At the r²SCAN+rVV10 level, tetragonal Tl2CuAuCl6 (I4/mmm) shows an average Tl Bader charge of 0.81 e, an average Cu Bader charge of 0.86 e, an average Au Bader charge of 0.75 e and an average Cl Bader charge of -0.54 e.
At the r²SCAN+U level, trigonal NiRhAsO6 (P-31c) (300 K) shows a third- to second-order force ratio F3/F2 in percent at classical thermal displacements of 12, a four-phonon scattering as a percentage of all scattering of heat-carrying phonons of 4 and a percent of lattice heat conduction due to interband phonon tunneling of 2.
According to r2SCAN meta-GGA, the (0001) surface plane of NiAs-type NiBi (top layer a half layer of Bi, then Ni) has a workfunction of 4.5 eV.
According to r2SCAN meta-GGA, orthorhombic Hf2TaPt6 (Cmcm) has a bulk modulus B of 220 GPa.
At the r2SCAN meta-GGA level, tetragonal Pd6AgAu (P4/mmm) shows a Re εr at 633 nm wavelength of -11 and an Im(ε) at 633 nm of 17.
At the r2SCAN meta-GGA level, Tb11CdAuGe11O42 (P-3m1) (remark: 4f moments left out) shows a net spin moment of 0.0 Bohr magnetons per atom.
At the r²SCAN+rVV10 level, paraguanajuatite (Bi2Se3) shows an elongation of the equilibrium crystal habit of 1, a degree of flatness of the equilibrium particle shape of 2.918, a percentage area of the main crystallographic form in the equilibrium habit of 55 %, a mean specific surface energy of the Wulff polyhedron of 0.29 J m-2 and a ΔEf (5 nm particle) of -0.355 eV/atom.
At the r2SCAN meta-GGA level, sillimanite (Al2SiO5) shows a b-axis electron effective mass of 0.41 m_e, an electron mass parallel to the a-axis of 0.44 m_e and an electron effective mass along the c axis of 0.45 m_e.
At the r2SCAN meta-GGA level, trigonal KAgGeF6 (P312) shows a hull distance of 23 meV per atom, a cohesive energy of the solid of 3.93 eV/atom and a density ρ of 3.68 g/cm3.
At the r²SCAN+rVV10 level, BaZrSb2 (R-3m) shows a Ba 5p orbital occupancy per atom of 6.0, an occupied Ba 5p band centre relative to EF of -13.64 eV, a Zr 4d orbital occupancy per atom of 2.8, an occupied Zr 4d band centre relative to EF of -2.25 eV, a Sb 5s orbital occupancy per atom of 1.7 and an occupied Sb 5s band centre relative to EF of -8.93 eV.
Measurements on unstrained Si (Fd-3m) find a smallest direct gap of 3.37 eV (0 K, at Gamma point). At the HSE06 hybrid DFT level, hexagonal diamond Si (P63/mmc) (-1.5% biaxial strain in the (0001) plane) shows a computed minimum direct band gap of 2.002 eV.
According to r2SCAN meta-GGA, an interstitial O atom in tetragonal Nb2FeB2 (P4/mbm) has a single-atom oxygen binding energy in the host of 1.81 eV, an excess volume of the cell with one added O atom over the pristine cell of 4.2 Å³ and a total magnetic moment of the cell with one extra O atom relative to the pristine cell of 0.52 μB.